DFT results

With r²SCAN, we obtain for SnCdF<sub>6</sub> (R-3) (300 K) a 50% quantile of the κ<sub>L</sub>-weighted phonon frequency distribution for a 100 nm grain size of 42 cm⁻¹ and a 90% quantile of the κ<sub>L</sub>-weighted phonon frequency distribution for a 100 nm grain size of 165 cm⁻¹.